Calculated properties

Task: estimate the DFT (r2SCAN) result for Y3Mg2Ir2PtZn (Amm2).
Answer: second-order elastic constant C11 133 GPa, second-order elastic constant C12 89.4 GPa, second-order elastic constant C13 91.0 GPa, second-order elastic constant C22 147 GPa, second-order elastic constant C23 73.2 GPa and second-order elastic constant C33 139 GPa

Task: estimate the DFT (r2SCAN) result for Rb4Au7Sn2 (R-3m).
Answer: second-order elastic constant C11 55.1 GPa, second-order elastic constant C12 32.7 GPa, second-order elastic constant C13 32.0 GPa, second-order elastic constant C33 66.1 GPa, second-order elastic constant C44 11.7 GPa and second-order elastic constant C14 -5.4 GPa

Q: What does DFT (r2SCAN) give for Y2Rh6Si (Fm-3m)?
A: The second-order elastic constant C11 is 272 GPa, the second-order elastic constant C12 is 128 GPa and the second-order elastic constant C44 is 44.1 GPa.

Task: estimate the DFT (r2SCAN) result for SrNi3As2 (C2/m).
Answer: second-order elastic constant C44 48.9 GPa, second-order elastic constant C55 52.0 GPa, second-order elastic constant C66 18.3 GPa, second-order elastic constant C15 -14.5 GPa, second-order elastic constant C25 9.6 GPa and second-order elastic constant C35 9.5 GPa

Task: estimate the DFT (r2SCAN) result for Bi3In4S10 (P-1).
Answer: second-order elastic constant C44 23.0 GPa, second-order elastic constant C55 28.3 GPa, second-order elastic constant C66 18.1 GPa, second-order elastic constant C14 1.6 GPa, second-order elastic constant C15 -0.1 GPa and second-order elastic constant C16 -0.2 GPa

Task: estimate the DFT (r2SCAN) result for PdRhTiSe4 (Cm).
Answer: second-order elastic constant C46 -2.6 GPa

Q: What does r²SCAN+rVV10 give for Mg2SeBr2 (R-3m)?
A: The second-order elastic constant C11 is 85.4 GPa, the second-order elastic constant C12 is 22.3 GPa, the second-order elastic constant C13 is 9.9 GPa, the second-order elastic constant C33 is 34.1 GPa, the second-order elastic constant C44 is 8.5 GPa and the second-order elastic constant C14 is -1.5 GPa.

Task: estimate the DFT (r2SCAN) result for AlRhF6 (R-3).
Answer: second-order elastic constant C15 -17.4 GPa